Simulation summary

With DFT-r2SCAN, we obtain for CrHf₁₅O₃₂ in #8 (remark: the magnetic order is undecided) a total magnetic moment per formula unit of 2.00 μB.

With r2SCAN+U, we obtain for Cs₂PbCo₃F₁₂ in #2 a total magnetic moment of 3.00 μB/formula unit.

With r2SCAN+rVV10, we obtain for KBa₇Sb₃Te₃ in #146 a net magnetic moment per formula unit of 0.00 μB.

Calculations on Co₂FeAu₃O₆ in #12 with r2SCAN+U yield a total magnetic moment of 0.00 μB per formula unit.

With DFT-PBE, we obtain for CsTl₄I₅ in #12 a net moment of 0.00 μB/formula unit.

Calculations on ZrSnCl₆ in #148 with DFT-r2SCAN yield a total magnetic moment of 0.00 μB per formula unit.

Calculations on Tl3OCl in P63/mmc with r2SCAN+rVV10 yield a net magnetic moment of 0.00 μB/formula unit.

Calculations on MnTiO₃-II with TPSS yield a total spin moment of 0.00 μB per formula unit.

Calculations on γ′-Ni3Al in Pm-3m with DFT-r2SCAN yield a total spin moment per formula unit of 0.90 μB.

With r2SCAN+D4, we obtain for TaNbNF₇ in #46 a total spin moment of 0.00 μB per formula unit.

With r2SCAN+U, we obtain for FrFeSn2O6 in P-1 a total spin moment of 0.00 μB per formula unit.

With DFT-r2SCAN, we obtain for LiMgCdIn in F-43m a magnetic moment of 0.00 μB/formula unit.